Within r2SCAN+U, Cr$_{2}$YbK$_{2}$CsO$_{8}$ [Cm] is found to have a unit cell volume of 466.5 Å³, a number of atoms in the cell of 28 and a volume per atom of 16.66 Å³. NaKTaNbO6 [R3] was studied in DFT (PBEsol), where its unit cell volume (hexagonal axes) equals 419.4 Å³ and its number of formula units Z equals 3. Within hybrid DFT (HSE06), Mo3Ru4Co [Cmm2] is found to have a unit-cell volume (Z = 2) of 219.7 Å³ and a volume per atom of 13.73 Å³. Within DFT (r2SCAN), Li2CO3 [P63/mmc] is found to have a unit cell volume of 113.3 Å³, a number of formula units Z of 2 and a volume per atom of 9.440 Å³. wurtzite InP [P63mc] was studied in MACE-MPA-0+D3(BJ) (machine-learned potential), where its volume of the conventional unit cell equals 103.5 Å³ and its number of atoms in the cell equals 4. Within r2SCANh, Mg$_{46}$N$_{31}$H$_{3}$ [P1] is found to have a volume of the unit cell (80 atoms) of 980.0 Å³. LaSO [Cmce] was studied in MACE-MPA-0+D3(BJ) (machine-learned potential), where its unit cell volume (24 atoms) equals 458.2 Å³. AuGaAsCl [I212121] was studied in MACE-MPA-0 (machine-learned potential), where its volume of the unit cell equals 456.8 Å³ and its number of formula units Z equals 4. Within DFT (PBEsol), Bi$_{4}$GeTe$_{7}$ [P$\bar{3}$m1] is found to have a unit cell volume (Z = 1) of 386.9 Å³. CdCu$_{2}$SiSeTe$_{3}$ [Cm] was studied in SevenNet-l3i5 (machine-learned potential), where its unit cell volume equals 435.0 Å³ and its number of atoms in the cell equals 16. Within r2SCAN+rVV10, CaCl$_{2}$F$_{8}$ [P4/mcc] is found to have a cell volume (Z = 2) of 331.1 Å³. Within DFT (r2SCAN), IrRhSc$_{2}$ [Fm$\bar{3}$m] is found to have a cell volume of 264.8 Å³, a number of formula units Z of 4 and a volume per atom of 16.55 Å³. Within DFT (r2SCAN), Be$_{3}$Ni$_{2}$Si [R3m] is found to have a unit-cell volume (hexagonal axes, 18 atoms) of 162.9 Å³. Within DFT (PBEsol), AlNiRuTi [P4mm] is found to have a unit cell volume (Z = 1) of 52.54 Å³ and a volume per atom of 13.13 Å³. Within DFT (PBEsol), beta-SbO$_{2}$ [C2/c] is found to have a unit cell volume (24 atoms) of 306.2 Å³. Within DFT (r2SCAN), InScO$_{2}$ [P6$_{3}$/mmc] is found to have a unit-cell volume of 111.9 Å³ and a number of atoms in the cell of 8. MgAg$_{2}$Sc [Fm$\bar{3}$m] was studied in WC, where its cell volume V (16 atoms) equals 295.9 Å³. TaAsSe [P4/nmm] was studied in DFT (PBEsol), where its unit cell volume (6 atoms) equals 108.2 Å³. GaBP$_{2}$ [Cmmm] was studied in DFT (PBEsol), where its unit cell volume (16 atoms) equals 262.4 Å³. AlGa$_{3}$P$_{2}$As$_{2}$ [Fmm2] was studied in WC, where its conventional cell volume equals 699.5 Å³, its number of formula units Z equals 4 and its volume per atom equals 21.86 Å³. Sr3Ca5As4 [C2] was studied in HISS, where its volume of the unit cell equals 717.8 Å³ and its number of formula units Z equals 2. Within DFT (r2SCAN), MoSc$_{2}$O$_{6}$ [P4$_{2}$/mnm] is found to have a volume of the unit cell (Z = 2) of 210.2 Å³ and a volume per atom of 11.68 Å³. Bi$_{4}$NiPd$_{2}$Sr$_{2}$ [I4/mmm] was studied in DFT (PBE), where its volume of the conventional unit cell (Z = 4) equals 957.2 Å³. Au2Cu3 [C2/m] was studied in DFT (r2SCAN), where its unit-cell volume equals 140.7 Å³ and its number of atoms in the cell equals 10.